First-principles data

Q: What does HSE06 give for TlPuBr6 (R-3)?
A: The computed E<sub>g</sub>^dir is 1.45 eV.

Q: What does r²SCAN give for orthorhombic YMgInS<sub>4</sub> (Imma)?
A: The ε<sub>∞</sub> is 5.70, the lattice contribution to the permittivity ε<sub>latt</sub> is 6.84, the optical refractive index is 2.39, the optical birefringence is 0.050, the below-gap reflectance is 0.168 and the electronic polarizability volume is 23.9 Å³ per formula unit.

Task: estimate the r²SCAN result for Rb2VCl3F (Immm) (+2.4% uniaxial strain along [001], other dimensions held) (remark: not the ground state).
Answer: lowest optical-branch frequency at the BZ center (negative for an imaginary mode) 48.02 cm^-1

Q: What does r²SCAN give for tetragonal Ti<sub>2</sub>Co<sub>2</sub>RhIrSi<sub>2</sub> (P-4m2)?
A: The interband absorption onset energy is 0.97 eV, the fraction of incident sunlight absorbed by an opaque specimen is 51 %, the visible light transmittance of a 10 nm film is 23 %, the width of the energy range where the principal components of Re ε differ in sign is 0.00 eV and the average interband ε₂ between 800 and 2500 nm is 6.5.